Reported measurements

- CeB6 (linear term below 0.5 K, in antiferromagnetic state): Sommerfeld coefficient (experimental) 300.3 mJ/(mol K²)
- CeAl3 (approximate value, very low temperature limit): Sommerfeld coefficient (experimental) 1600 mJ/(mol K²)
- Cr: Sommerfeld coefficient (experimental) 1.47 mJ/(mol K²)
- Pb: Sommerfeld coefficient (experimental) 2.92 mJ/(mol K²)
- UAl2 (Fd-3m, polycrystal, C15 cubic Laves, linear term from 9-30 K data, above the low-temperature spin-fluctuation upturn): Sommerfeld coefficient (experimental) 90 mJ/(mol K²)
- Cu: Sommerfeld coefficient (experimental) 0.698 mJ/(mol K²)
- C (graphite, natural Madagascar graphite, fit below 1 K): Sommerfeld coefficient (experimental) 0.0138 mJ/(mol K²)
- Th: Sommerfeld coefficient (experimental) 4.31 mJ/(mol K²)
- URu2Si2 (tetragonal, normal state): Sommerfeld coefficient (experimental) 60 mJ/(mol K²)
- K: Sommerfeld coefficient (experimental) 1.97 mJ/(mol K²)
- Ni (approximate, from heat capacity below 5 K): Sommerfeld coefficient (experimental) 7.3 mJ/(mol K²)
- Pt (Fm-3m, fcc): Sommerfeld coefficient (experimental) 6.69 mJ/(mol K²)
- Sc (high-purity, electrotransport refined, from 1-20 K data): Sommerfeld coefficient (experimental) 10.337 mJ/(mol K²)
- CeCu2Si2 (I4/mmm, normal state, low temperature, approximate): Sommerfeld coefficient (experimental) 1000 mJ/(mol K²)
- CePt3Si (P4mm, tetragonal P4mm, CePt3B type, approximate, normal state): Sommerfeld coefficient (experimental) 400 mJ/(mol K²)
- U: Sommerfeld coefficient (experimental) 10.9 mJ/(mol K²)